{"compound": "TaRhAu2", "space_group": "I-4m2", "method": "r2SCAN", "bare Drude plasma energy [eV]": 3.52, "smallest principal Drude plasma energy ħω_p [eV]": 2.50, "lowest volume plasmon energy Ep [eV]": 12.93, "αs (opaque sample) [%]": 46, "daylight transmittance of a 10 nm film [%]": 16, "hyperbolic bandwidth [eV]": 0.00}
{"compound": "cubic Al2PtPd", "space_group": "Fm-3m", "method": "r2SCAN", "bare Drude plasma energy [eV]": 8.08, "lowest volume plasmon energy Ep [eV]": 19.17, "LSPR quality factor −ε′/ε″ (λ = 633 nm)": 3.0, "αs (opaque sample) [%]": 26, "daylight transmittance of a 10 nm film [%]": 68, "average interband contribution to Im(ε) in the 800–2500 nm range": 7.7}
{"compound": "cubic InAuAgCa", "space_group": "F-43m", "method": "r2SCAN", "bare Drude plasma energy [eV]": 6.50, "lowest volume plasmon energy Ep [eV]": 3.78, "transparency window width above the plasmon energy [eV]": 0.00, "LSPR quality factor −ε′/ε″ (λ = 633 nm)": 2.3, "αs (opaque sample) [%]": 21, "daylight transmittance of a 10 nm film [%]": 39}
{"compound": "orthorhombic AgIrLa2Ge4", "space_group": "Amm2", "method": "r2SCAN", "bare Drude plasma energy [eV]": 3.44, "smallest principal Drude plasma energy ħω_p [eV]": 2.19, "lowest volume plasmon energy Ep [eV]": 13.39, "αs (opaque sample) [%]": 46, "daylight transmittance of a 10 nm film [%]": 29, "hyperbolic bandwidth [eV]": 0.00}
{"compound": "orthorhombic Zn5Ni5Y2", "space_group": "Pmmm", "method": "r2SCAN", "bare Drude plasma energy [eV]": 4.55, "smallest principal Drude plasma energy ħω_p [eV]": 3.77, "lowest volume plasmon energy Ep [eV]": 12.89, "LSPR quality factor −ε′/ε″ (λ = 633 nm)": 0.39, "αs (opaque sample) [%]": 35, "daylight transmittance of a 10 nm film [%]": 28}
{"compound": "tetragonal Ga2Ni4Sr", "space_group": "I4/mcm", "method": "r2SCAN", "bare Drude plasma energy [eV]": 3.31, "smallest principal Drude plasma energy ħω_p [eV]": 2.67, "lowest volume plasmon energy Ep [eV]": 12.53, "LSPR quality factor −ε′/ε″ (λ = 633 nm)": 0.31, "αs (opaque sample) [%]": 41, "daylight transmittance of a 10 nm film [%]": 33}
{"compound": "rhombohedral Ir2Sc4Si", "space_group": "R-3m", "method": "r2SCAN", "bare Drude plasma energy [eV]": 2.58, "smallest principal Drude plasma energy ħω_p [eV]": 2.47, "lowest volume plasmon energy Ep [eV]": 12.98, "αs (opaque sample) [%]": 50, "daylight transmittance of a 10 nm film [%]": 28, "hyperbolic bandwidth [eV]": 0.00}
{"compound": "tetragonal Ga2Ru3Ta", "space_group": "P4/mmm", "method": "r2SCAN", "bare Drude plasma energy [eV]": 4.65, "smallest principal Drude plasma energy ħω_p [eV]": 4.10, "lowest volume plasmon energy Ep [eV]": 22.49, "αs (opaque sample) [%]": 50, "daylight transmittance of a 10 nm film [%]": 20, "hyperbolic bandwidth [eV]": 0.00}
{"compound": "tetragonal GaZnNi2", "space_group": "P4/mmm", "method": "r2SCAN", "bare Drude plasma energy [eV]": 6.67, "smallest principal Drude plasma energy ħω_p [eV]": 6.43, "lowest volume plasmon energy Ep [eV]": 14.76, "LSPR quality factor −ε′/ε″ (λ = 633 nm)": 0.44, "αs (opaque sample) [%]": 38, "daylight transmittance of a 10 nm film [%]": 42}
{"compound": "CrCo2ZnN", "space_group": "P4/mmm", "method": "r2SCAN", "bare Drude plasma energy [eV]": 2.99, "smallest principal Drude plasma energy ħω_p [eV]": 2.27, "lowest volume plasmon energy Ep [eV]": 15.02, "LSPR quality factor −ε′/ε″ (λ = 633 nm)": 0.08, "αs (opaque sample) [%]": 47, "daylight transmittance of a 10 nm film [%]": 30}
{"compound": "Rh3Zn4", "space_group": "R-3", "method": "r2SCAN", "bare Drude plasma energy [eV]": 4.50, "smallest principal Drude plasma energy ħω_p [eV]": 4.33, "lowest volume plasmon energy Ep [eV]": 13.72, "LSPR quality factor −ε′/ε″ (λ = 633 nm)": 0.12, "αs (opaque sample) [%]": 41, "daylight transmittance of a 10 nm film [%]": 24}
{"compound": "monoclinic AgCu3", "space_group": "P21/m", "method": "r2SCAN", "bare Drude plasma energy [eV]": 8.12, "smallest principal Drude plasma energy ħω_p [eV]": 8.03, "LSPR quality factor −ε′/ε″ (λ = 633 nm)": 1.5, "αs (opaque sample) [%]": 19, "daylight transmittance of a 10 nm film [%]": 41, "hyperbolic bandwidth [eV]": 0.00}
{"compound": "Ca2Cu4In3", "space_group": "Cmce", "method": "r2SCAN", "bare Drude plasma energy [eV]": 4.52, "smallest principal Drude plasma energy ħω_p [eV]": 4.34, "lowest volume plasmon energy Ep [eV]": 11.68, "LSPR quality factor −ε′/ε″ (λ = 633 nm)": 1.0, "αs (opaque sample) [%]": 29, "daylight transmittance of a 10 nm film [%]": 33}
{"compound": "orthorhombic Au2Pd2Ca3Ge4", "space_group": "Immm", "method": "r2SCAN", "bare Drude plasma energy [eV]": 4.23, "smallest principal Drude plasma energy ħω_p [eV]": 3.15, "lowest volume plasmon energy Ep [eV]": 12.63, "LSPR quality factor −ε′/ε″ (λ = 633 nm)": 0.47, "αs (opaque sample) [%]": 42, "daylight transmittance of a 10 nm film [%]": 46}
{"compound": "tetragonal Rh4NiSc5", "space_group": "P4/mmm", "method": "r2SCAN", "bare Drude plasma energy [eV]": 4.35, "smallest principal Drude plasma energy ħω_p [eV]": 3.91, "lowest volume plasmon energy Ep [eV]": 11.20, "LSPR quality factor −ε′/ε″ (λ = 633 nm)": 0.55, "αs (opaque sample) [%]": 41, "daylight transmittance of a 10 nm film [%]": 48}
{"compound": "CuAuIn", "space_group": "Imma", "method": "r2SCAN", "bare Drude plasma energy [eV]": 6.69, "smallest principal Drude plasma energy ħω_p [eV]": 6.19, "lowest volume plasmon energy Ep [eV]": 11.52, "LSPR quality factor −ε′/ε″ (λ = 633 nm)": 0.69, "αs (opaque sample) [%]": 27, "daylight transmittance of a 10 nm film [%]": 23}
{"compound": "Y6In2O", "space_group": "Fm-3m", "method": "r2SCAN", "bare Drude plasma energy [eV]": 2.27, "lowest volume plasmon energy Ep [eV]": 12.92, "LSPR quality factor −ε′/ε″ (λ = 633 nm)": 0.09, "αs (opaque sample) [%]": 48, "daylight transmittance of a 10 nm film [%]": 31, "average interband contribution to Im(ε) in the 800–2500 nm range": 27}
{"compound": "orthorhombic Sn2Al2Ba3", "space_group": "Immm", "method": "r2SCAN", "bare Drude plasma energy [eV]": 1.93, "smallest principal Drude plasma energy ħω_p [eV]": 0.63, "lowest volume plasmon energy Ep [eV]": 10.20, "interband absorption onset energy [eV]": 0.31, "αs (opaque sample) [%]": 59, "daylight transmittance of a 10 nm film [%]": 30}
{"compound": "orthorhombic GaPt5", "space_group": "Cmmm", "method": "r2SCAN", "bare Drude plasma energy [eV]": 4.71, "smallest principal Drude plasma energy ħω_p [eV]": 4.06, "LSPR quality factor −ε′/ε″ (λ = 633 nm)": 0.34, "αs (opaque sample) [%]": 32, "daylight transmittance of a 10 nm film [%]": 15, "hyperbolic bandwidth [eV]": 0.00}
{"compound": "orthorhombic GaSrBaSi", "space_group": "Amm2", "method": "r2SCAN", "bare Drude plasma energy [eV]": 2.00, "smallest principal Drude plasma energy ħω_p [eV]": 0.77, "lowest volume plasmon energy Ep [eV]": 11.04, "αs (opaque sample) [%]": 58, "daylight transmittance of a 10 nm film [%]": 32, "hyperbolic bandwidth [eV]": 0.13}
{"compound": "hexagonal Zn3MgSc5", "space_group": "P63/mcm", "method": "r2SCAN", "bare Drude plasma energy [eV]": 2.31, "smallest principal Drude plasma energy ħω_p [eV]": 2.14, "lowest volume plasmon energy Ep [eV]": 13.36, "αs (opaque sample) [%]": 45, "daylight transmittance of a 10 nm film [%]": 35, "hyperbolic bandwidth [eV]": 0.00}
{"compound": "tetragonal Co5NbTi4", "space_group": "P4/mmm", "method": "r2SCAN", "bare Drude plasma energy [eV]": 3.84, "smallest principal Drude plasma energy ħω_p [eV]": 2.90, "lowest volume plasmon energy Ep [eV]": 15.99, "αs (opaque sample) [%]": 47, "daylight transmittance of a 10 nm film [%]": 21, "hyperbolic bandwidth [eV]": 0.00}
{"compound": "rhombohedral Pd3Ge4", "space_group": "R-3m", "method": "r2SCAN", "bare Drude plasma energy [eV]": 6.36, "smallest principal Drude plasma energy ħω_p [eV]": 5.33, "lowest volume plasmon energy Ep [eV]": 16.80, "LSPR quality factor −ε′/ε″ (λ = 633 nm)": 0.41, "αs (opaque sample) [%]": 32, "daylight transmittance of a 10 nm film [%]": 24}
{"compound": "NbNiRu2", "space_group": "P4/mmm", "method": "r2SCAN", "bare Drude plasma energy [eV]": 6.18, "smallest principal Drude plasma energy ħω_p [eV]": 5.78, "lowest volume plasmon energy Ep [eV]": 10.05, "αs (opaque sample) [%]": 33, "daylight transmittance of a 10 nm film [%]": 8, "hyperbolic bandwidth [eV]": 0.00}